DFT results

- ordered Sn₀.₅Ge₀.₅Te (R3̄m, #166): r²SCAN+rVV10 E_hull 36 meV atom⁻¹, cohesive energy 3.27 eV per atom, mass per unit volume 6.41 g/cc, formation enthalpy with spin-orbit coupling -0.128 eV per atom
- C₁₅H₁₇NO₄ (P1̄, #2): r²SCAN+rVV10 E_hull 139 meV atom⁻¹, cohesive energy 4.94 eV per atom, mass per unit volume 1.45 g/cc
- CePuO5 (C2/c): r2SCAN E_hull 128 meV atom⁻¹, cohesive energy 6.07 eV per atom, mass per unit volume 6.90 g/cc, formation enthalpy with spin-orbit coupling -3.077 eV per atom
- CuO₁₁V₄ (Cm, #8): r2SCAN E_hull 35 meV atom⁻¹, cohesive energy 5.61 eV per atom, mass per unit volume 4.01 g/cc
- Ba₃NpO₉Zr₂ (P3̄m1, #164): r2SCAN E_hull 18 meV atom⁻¹, cohesive energy 6.68 eV per atom, mass per unit volume 6.89 g/cc, formation enthalpy with spin-orbit coupling -3.516 eV per atom
- BiCd₂O₆Rb₃ (C2/m, #12): r2SCAN E_hull 0.0 meV atom⁻¹, cohesive energy 3.34 eV per atom, mass per unit volume 6.65 g/cc, formation enthalpy with spin-orbit coupling -1.321 eV per atom
- CmP₅ (P2₁/m, #11): r2SCAN E_hull 0.0 meV atom⁻¹, cohesive energy 4.06 eV per atom, mass per unit volume 5.31 g/cc, net magnetic moment 0.00 μB per formula unit, formation enthalpy with spin-orbit coupling -0.598 eV per atom
- RbCuInF6 (Imma): r²SCAN+U E_hull 30 meV atom⁻¹, mass per unit volume 4.11 g/cc
- F₆Ga₂Mg (C2/c, #15): r2SCAN E_hull 94 meV atom⁻¹, cohesive energy 4.31 eV per atom, mass per unit volume 3.47 g/cc
- B₁₂Cs₂I₁₂ (R3̄, #148): r²SCAN+rVV10 E_hull 0.0 meV atom⁻¹, cohesive energy 4.13 eV per atom, mass per unit volume 4.07 g/cc, formation enthalpy with spin-orbit coupling -0.479 eV per atom
- F₈PbSr₂ (Cm, #8): r2SCAN E_hull 33 meV atom⁻¹, cohesive energy 4.50 eV per atom, mass per unit volume 5.91 g/cc, formation enthalpy with spin-orbit coupling -3.248 eV per atom
- AgF₁₂In₃Tl₂ (R3̄m, #166): r2SCAN E_hull 38 meV atom⁻¹, cohesive energy 3.80 eV per atom, mass per unit volume 5.80 g/cc, formation enthalpy with spin-orbit coupling -2.402 eV per atom
- CaHfO₆Te (P3̄1c, #163): r2SCAN E_hull 27 meV atom⁻¹, cohesive energy 5.63 eV per atom, mass per unit volume 6.01 g/cc, formation enthalpy with spin-orbit coupling -2.540 eV per atom
- Ca2MgI6 (P-31m): r²SCAN+rVV10 E_hull 10 meV atom⁻¹, cohesive energy 3.29 eV per atom, mass per unit volume 4.16 g/cc, formation enthalpy with spin-orbit coupling -1.611 eV per atom
- F₆KNa₂Np (R3, #146): r2SCAN E_hull 69 meV atom⁻¹, cohesive energy 4.65 eV per atom, mass per unit volume 4.51 g/cc, formation enthalpy with spin-orbit coupling -3.363 eV per atom
- F₈Fr₂Sb (C2/m, #12): r2SCAN E_hull 45 meV atom⁻¹, mass per unit volume 4.39 g/cc, formation enthalpy with spin-orbit coupling -2.517 eV per atom
- Bi₄Th₃ (I4̄3d, #220): r²SCAN+rVV10 E_hull 0.0 meV atom⁻¹, cohesive energy 4.99 eV per atom, mass per unit volume 11.45 g/cc, formation enthalpy with spin-orbit coupling -0.803 eV per atom
- FeO₄Ta (Cmm2, #35): r²SCAN+U E_hull 17 meV atom⁻¹, mass per unit volume 7.47 g/cc, formation enthalpy with spin-orbit coupling -2.572 eV per atom
- CdCuNaS₂ (P3m1, #156): r2SCAN E_hull 12 meV atom⁻¹, cohesive energy 3.19 eV per atom, mass per unit volume 4.36 g/cc
- As₂Cu₃O₈ (P1̄, #2): r2SCAN E_hull 0.0 meV atom⁻¹, cohesive energy 4.17 eV per atom, mass per unit volume 5.04 g/cc [experimental value: As2Cu3O8 (monoclinic, P21/c): density = 5.16 g/cm³]
- C14H13AgBF4N5 (P-1): r²SCAN+rVV10 E_hull 271 meV atom⁻¹, cohesive energy 4.98 eV per atom, mass per unit volume 1.94 g/cc
- AgGeRhS₄ (Imma, #74): r2SCAN E_hull 0.0 meV atom⁻¹, cohesive energy 3.91 eV per atom, mass per unit volume 5.19 g/cc
- RbTbO2 (R-3m): r2SCAN (remark: 4f levels left out) E_hull 0.0 meV atom⁻¹, mass per unit volume 6.63 g/cc
- C₆H₇BrO₄ (P1̄, #2): r²SCAN+rVV10 E_hull 231 meV atom⁻¹, cohesive energy 4.68 eV per atom, mass per unit volume 2.02 g/cc